First-principles data

1. GaAl₃B₂P₆ (space group C2, No. 5), silicon at the phosphorus position (next to 2 Al and 2 B), substitution level 1/18: TPSSh calculated gap between filled and empty levels 0.430 eV, net spin moment of the cell 0.999 μB, largest spin moment on one atom 0.162 μB